DFT results

1. ordered Mo0.5W0.5PO4F (space group P-1, triclinic): WC (remark: doubtful: it includes the strain energy of another functional's geometry) WPO4F–MoPO4F mixing energy (C2/c endmembers as reference) -22.12 meV/atom